| Formula | Symmetry | Functional | Result |
|---|---|---|---|
| Ga2CoLa5 | Pbam | DFT (r2SCAN) | La 5d orbital occupancy per atom 2.2; mean energy of the filled lanthanum 5d states measured from the Fermi level -1.37 eV; La 4f orbital occupancy per atom 0.2; mean energy of the filled lanthanum 4f states measured from the Fermi level -1.10 eV; Co 3d orbital occupancy per atom 7.9; mean energy of the filled cobalt 3d states measured from the Fermi level -1.76 eV |
| LaV3O9 | P21/m | DFT (r2SCAN) | O 2p orbital occupancy per atom 4.7; occupied O 2p band center relative to the valence band maximum -2.20 eV |
| WBaS4 | P21/c | r²SCAN+rVV10 | Ba 5p orbital occupancy per atom 6.0; occupied Ba 5p band center relative to the valence band maximum -12.12 eV; W 5d orbital occupancy per atom 4.6; S 3p orbital occupancy per atom 4.7; occupied S 3p band center relative to the valence band maximum -2.07 eV |
| Sn4Ir3RhBa2 | P-4m2 | DFT (r2SCAN) | Sn 5s orbital occupancy per atom 1.5; mean energy of the filled tin 5s states measured from the Fermi level -7.77 eV; Sn 5p orbital occupancy per atom 2.8; mean energy of the filled tin 5p states measured from the Fermi level -3.27 eV |
| Nb2ZrSb | Cmcm | DFT (r2SCAN) | Zr 4d orbital occupancy per atom 3.3; mean energy of the filled zirconium 4d states measured from the Fermi level -2.11 eV; Nb 4d orbital occupancy per atom 4.2; mean energy of the filled niobium 4d states measured from the Fermi level -1.85 eV; Sb 5s orbital occupancy per atom 1.4; mean energy of the filled antimony 5s states measured from the Fermi level -10.56 eV |
| RbSCN (rubidium thiocyanate) | Pnma | r²SCAN+rVV10 | S 3p orbital occupancy per atom 4.4; occupied S 3p band center relative to the valence band maximum -1.57 eV |
| GaPtPdBa | R3m | DFT (r2SCAN) | Ga 4s orbital occupancy per atom 1.4; mean energy of the filled gallium 4s states measured from the Fermi level -6.76 eV; Ga 4p orbital occupancy per atom 2.3; mean energy of the filled gallium 4p states measured from the Fermi level -3.12 eV |
| CoTaTi | Fddd | DFT (r2SCAN) | Ti 3d orbital occupancy per atom 2.9; mean energy of the filled titanium 3d states measured from the Fermi level -1.65 eV; Ta 5d orbital occupancy per atom 4.1; mean energy of the filled tantalum 5d states measured from the Fermi level -2.13 eV; Co 3d orbital occupancy per atom 7.9; mean energy of the filled cobalt 3d states measured from the Fermi level -2.14 eV |
| PdYBC | P4/nmm | DFT (r2SCAN) | Y 4d orbital occupancy per atom 1.8; Pd 4d orbital occupancy per atom 9.1; mean energy of the filled palladium 4d states measured from the Fermi level -4.04 eV; B 2p orbital occupancy per atom 2.4; C 2p orbital occupancy per atom 3.4; mean energy of the filled carbon 2p states measured from the Fermi level -2.96 eV |
| Fe3Mn | Fm-3m | DFT (r2SCAN) | Mn 3d orbital occupancy per atom 5.8; mean energy of the filled manganese 3d states measured from the Fermi level -2.12 eV; Fe 3d orbital occupancy per atom 6.7; mean energy of the filled iron 3d states measured from the Fermi level -2.44 eV |
| Au2La5N2 | Ima2 | r²SCAN+rVV10 | La 5d orbital occupancy per atom 1.9; mean energy of the filled lanthanum 5d states measured from the Fermi level -2.15 eV; La 4f orbital occupancy per atom 0.2; mean energy of the filled lanthanum 4f states measured from the Fermi level -2.28 eV; Au 5d orbital occupancy per atom 9.5; mean energy of the filled gold 5d states measured from the Fermi level -4.92 eV |
| Zn2GaV3O8 | R-3 | r²SCAN+U | Zn 3d orbital occupancy per atom 9.9; occupied Zn 3d band center relative to the valence band maximum -5.84 eV; Ga 4s orbital occupancy per atom 0.5; occupied Ga 4s band center relative to the valence band maximum -7.14 eV; Ga 4p orbital occupancy per atom 0.7; occupied Ga 4p band center relative to the valence band maximum -5.62 eV |
| Pt2U | Cmcm | DFT (r2SCAN) | U 6d orbital occupancy per atom 2.7; mean energy of the filled uranium 6d states measured from the Fermi level -3.48 eV; U 5f orbital occupancy per atom 2.9; mean energy of the filled uranium 5f states measured from the Fermi level -0.98 eV; Pt 5d orbital occupancy per atom 8.8; mean energy of the filled platinum 5d states measured from the Fermi level -3.64 eV |
| Cs3Na2PuCl9 | P-3m1 | r²SCAN+U | Cs 5p orbital occupancy per atom 6.0; occupied Cs 5p band center relative to the valence band maximum -6.60 eV; Pu 6d orbital occupancy per atom 2.3; Pu 5f orbital occupancy per atom 4.8; occupied Pu 5f band center relative to the valence band maximum -2.55 eV; Cl 3p orbital occupancy per atom 5.6 |
| Pu2PdBaS4 | Cmcm | DFT (r2SCAN) | Ba 5p orbital occupancy per atom 6.0; Pd 4d orbital occupancy per atom 9.2; Pu 6d orbital occupancy per atom 2.1; Pu 5f orbital occupancy per atom 5.3 |
| SnGaAuPdBa | P4/nmm | DFT (r2SCAN) | Sn 5p orbital occupancy per atom 3.0; mean energy of the filled tin 5p states measured from the Fermi level -2.58 eV |
| GaZn2Ba | Amm2 | DFT (r2SCAN) | Ga 4p orbital occupancy per atom 3.2; mean energy of the filled gallium 4p states measured from the Fermi level -2.46 eV |
| Pd8W | I4/mmm | DFT (r2SCAN) | W 5d orbital occupancy per atom 4.5; mean energy of the filled tungsten 5d states measured from the Fermi level -3.68 eV; Pd 4d orbital occupancy per atom 9.2; mean energy of the filled palladium 4d states measured from the Fermi level -2.97 eV |
| Pt3SrBa5 | P2/m | DFT (r2SCAN) | Ba 5p orbital occupancy per atom 6.0; mean energy of the filled barium 5p states measured from the Fermi level -14.08 eV; Pt 5d orbital occupancy per atom 9.6; mean energy of the filled platinum 5d states measured from the Fermi level -2.83 eV |
| Au4LaGe2 | P42/mnm | DFT (r2SCAN) | La 5d orbital occupancy per atom 2.2; mean energy of the filled lanthanum 5d states measured from the Fermi level -2.75 eV; La 4f orbital occupancy per atom 0.2; mean energy of the filled lanthanum 4f states measured from the Fermi level -1.98 eV; Au 5d orbital occupancy per atom 9.6; mean energy of the filled gold 5d states measured from the Fermi level -4.76 eV |
| ZnCu4Ge | Cmcm | DFT (r2SCAN) | Ge 4p orbital occupancy per atom 3.4; mean energy of the filled germanium 4p states measured from the Fermi level -4.12 eV |
| Be2CuCl6 | C2/c | r²SCAN+U+rVV10 | Cu 3d orbital occupancy per atom 9.4; occupied Cu 3d band center relative to the valence band maximum -3.29 eV; Cl 3p orbital occupancy per atom 5.4; occupied Cl 3p band center relative to the valence band maximum -2.15 eV |
| RuMnLaSi2 | I-4m2 | DFT (r2SCAN) | Ru 4d orbital occupancy per atom 7.5; mean energy of the filled ruthenium 4d states measured from the Fermi level -2.51 eV; Si 3p orbital occupancy per atom 2.9; mean energy of the filled silicon 3p states measured from the Fermi level -3.17 eV |
| LaHfNi2Si2 | P-3m1 | DFT (r2SCAN) | Ni 3d orbital occupancy per atom 8.8; mean energy of the filled nickel 3d states measured from the Fermi level -2.30 eV; Si 3p orbital occupancy per atom 3.1; mean energy of the filled silicon 3p states measured from the Fermi level -3.11 eV |
| Ag2Pd2RhO6 | C2/m | DFT (r2SCAN) | Ag 4d orbital occupancy per atom 9.7; mean energy of the filled silver 4d states measured from the Fermi level -3.92 eV; Pd 4d orbital occupancy per atom 8.1; mean energy of the filled palladium 4d states measured from the Fermi level -4.40 eV; Rh 4d orbital occupancy per atom 7.2; mean energy of the filled rhodium 4d states measured from the Fermi level -3.03 eV |
| CrW5V6 | Immm | DFT (r2SCAN) | V 3d orbital occupancy per atom 3.9; mean energy of the filled vanadium 3d states measured from the Fermi level -1.63 eV; W 5d orbital occupancy per atom 5.1; mean energy of the filled tungsten 5d states measured from the Fermi level -2.21 eV; Cr 3d orbital occupancy per atom 5.1; mean energy of the filled chromium 3d states measured from the Fermi level -1.72 eV |
| AgPdLa2As2O2 | P-4m2 | DFT (r2SCAN) | O 2p orbital occupancy per atom 4.7; mean energy of the filled oxygen 2p states measured from the Fermi level -3.82 eV |
| RuNiCrMo | Pmmm | DFT (r2SCAN) | Ru 4d orbital occupancy per atom 7.3; mean energy of the filled ruthenium 4d states measured from the Fermi level -3.08 eV |
| IrCrTe4 | C2/m | r²SCAN+rVV10 | Cr 3d orbital occupancy per atom 4.9; mean energy of the filled chromium 3d states measured from the Fermi level -1.96 eV; Ir 5d orbital occupancy per atom 8.1; mean energy of the filled iridium 5d states measured from the Fermi level -2.80 eV; Te 5s orbital occupancy per atom 1.8; mean energy of the filled tellurium 5s states measured from the Fermi level -11.37 eV |
| Rb2NaGaO3 | C2/m | DFT (r2SCAN) | O 2p orbital occupancy per atom 5.2; occupied O 2p band center relative to the valence band maximum -1.03 eV |
| BiTl4F7 | C2/m | r²SCAN+rVV10 | Tl 6s orbital occupancy per atom 1.8; occupied Tl 6s band center relative to the valence band maximum -2.72 eV; Tl 6p orbital occupancy per atom 0.6; occupied Tl 6p band center relative to the valence band maximum -3.08 eV; Bi 6s orbital occupancy per atom 1.8; occupied Bi 6s band center relative to the valence band maximum -7.68 eV |
| NaCaCeBr6 | P-31c | r²SCAN+U | Ce 5d orbital occupancy per atom 1.6; Ce 4f orbital occupancy per atom 1.2; occupied Ce 4f band center relative to the valence band maximum -0.13 eV; Br 4p orbital occupancy per atom 5.5; occupied Br 4p band center relative to the valence band maximum -2.32 eV |